Simulation summary

r2SCANh gives TlSmTe2 (R-3m) (remark: 4f moments left out) a magnetic moment of 0.00 μB/formula unit.
HSE06+D3 gives CsNa2Sb (Fm-3m) a net magnetic moment of 0.00 μB per formula unit.
r2SCAN meta-GGA gives Mn3Ni2Ga (Pmmm) a net magnetic moment of 8.62 μB/formula unit.
r2SCAN+rVV10 predicts that CrTiF6 (R-3) has a net magnetic moment per formula unit of 0.00 μB.
r2SCAN meta-GGA predicts that MgZn(SeCN)4 (P1) has a total magnetic moment of 0.00 μB per formula unit.
r2SCAN meta-GGA predicts that TaW (Fd-3m) has a net magnetic moment per formula unit of 0.00 μB.
r2SCANh predicts that alpha-diboron trioxide (P3121) has a total spin moment per formula unit of 0.00 μB.
r2SCAN+U gives ZnMoO3 (R-3c) (remark: the magnetic order is undecided) a total magnetic moment of 2.0 μB/formula unit.
r2SCAN+rVV10 predicts that CuC2N2S2 (P-1) has a total spin moment per formula unit of 0.00 μB.
r2SCAN+SOC predicts that LiFeSe2 (R-3m) (remark: another spin order may be lower) has a magnetic moment of 4.62 μB/formula unit.
r2SCAN meta-GGA predicts that PaPt2In (Fm-3m) has a total magnetic moment of 0.00 μB/formula unit.
r2SCAN+rVV10 gives InPuCl5 (C2/c) a total spin moment of 4.00 μB/formula unit.
WC predicts that TaFe4Au (F-43m) has a total spin moment of 6.15 μB per formula unit.
DFT-LDA predicts that C2CuN2Se2 (C2/m) has a magnetic moment per formula unit of 0.00 μB.
DFT (PBEsol) predicts that NbZr2TiO8 (C222) (remark: doubtful) has a net magnetic moment of 0.45 μB per formula unit.
r2SCAN+SOC gives EuPdZnAl2 (Fmm2) (remark: another spin order may be lower) a total magnetic moment per formula unit of 6.88 μB.